| formula | symmetry | case | functional | electronic specific heat coefficient Cel/T [mJ/(mol K²)] |
|---|---|---|---|---|
| NiAuPd₃In | P-6m2 | - | PBEsol+DMFT | 8.808 |
| LaNi₂As₂ | I4/mmm | +0.75% (001) biaxial strain | PBEsol+DMFT | 5.400 |
| WRu₂(001) surface | I4₁/amd | film thickness 5.9 Å | PBEsol+DMFT | 10.920 |
| Zr₂TiVAs₂ | Immm | - | PBEsol+DMFT | 8.556 |
| Hf₃VS₈ | R-3m | - | PBEsol+DMFT | 34.78 |
| Zr₂TiGa₃ | P4/mmm | - | PBEsol+DMFT | 13.884 |
| Co3Cu5 | P4/mmm | - | PBEsol+DMFT | 91.60 |
| Zr₃RuPd₂Al₃ | P-62m | - | PBEsol+DMFT | 17.622 |
| Zr₆CuSn | Pm-3 | -1% strain applied along the [111] axis | PBEsol+DMFT | 6.224 |
| PtV₂S₆ | C2/m | ultrathin sheet, 1 layer thick | PBEsol+DMFT | 4.338 |
| NbCo₂Si | Fm-3m | - | PBEsol+DMFT | 26.724 |
| Ti₂Si | P4/nmm | - | PBEsol+DMFT | 7.902 |